DD-RSH-CAM predicts that the V_S defect in orthorhombic ordered Hg₀.₅Cd₀.₅S (No. 31) (Wyckoff site 2a, x = 0, y = 0.08, z = 0.62) (remark: further charges may be stable) has a (2+/0) defect level above the top of the valence band of 1.14 eV and a (2+/0) defect level below the bottom of the conduction band of 0.46 eV.

r²SCAN predicts that Sr2LaGaO5 (Fmmm) (remark: has imaginary modes) has a most imaginary phonon frequency of -99 cm^-1, a largest phonon frequency in the Brillouin zone of 740 cm^-1 and a frequency of the uppermost LO branch as q → 0 of 740 cm^-1.

r2SCAN+U gives SrCa2CoF8 (P2/m) an average spin moment per Co atom including induced moments of 3 μB.

r²SCAN predicts that Y2Pd4P3 (I-4m2) has a ħω_max of 51 meV.

GGA-PBEsol predicts that rhombohedral Zn₂Ga₂Co₃ (No. 166) has an average volume per atom of 13 Å³/atom.

r²SCAN gives Y2CuAu3Ge4 (P-4m2) a real part ε1 of the complex permittivity for 633 nm light of 0.15 and an Im(ε) at 633 nm of 23.

GGA-PBEsol predicts that cubic AlZnMgSr (No. 216) (pressure: 1.5 GPa) has a lowest optical-branch frequency at the BZ center (negative for an imaginary mode) of 113.7 cm^-1.

mBEEF gives tetragonal Cu₂Al₂Rh (No. 83) (biaxially strained by -0.5% in the (001) plane) (remark: doubtful: it relaxed to a cell whose proportions differ from the given one's by over 8%) an average volume per atom of 13 Å³/atom.